Computed values

Crystal  Space group  expt.  Theory  Result
Yb3La2Br12  No. 147  -  GGA-PBE  magnetic moment 0.0 μB/atom
chalcopyrite InLiTe2  No. 122  band gap 1.46 eV (chalcopyrite)  r²SCAN  computed Eg 2.0 eV
CrKSe  No. 129  -  r²SCAN  formation energy -0.8 eV atom⁻¹
K3Cl2F5  No. 164  -  HSE06  computed minimum direct band gap 5.22 eV; calculated density 2.11 g/cc; energy above the convex hull of competing phases 15 meV atom⁻¹